DFT results

BiS2 in P21, No. 4 by r2SCAN+rVV10 and r2SCAN -> strongest Raman line 276 cm-1, strongest Raman line percent of area 30, strongest Raman line efficiency 16000 ×10⁻⁹ per cm per sr, total Raman efficiency 52000 ×10⁻⁹ per cm per sr, mean electronic permittivity 12.06
Ta3WAl12 in Immm, No. 71 by PET-OMAD-S (machine-learned potential) -> formation energy -0.3 eV/atom